{"compound": "monoclinic Sr2CdWO6", "method": "r²SCAN, averaged at 300 K", "mean hole effective mass mh* [m0]": 2.80}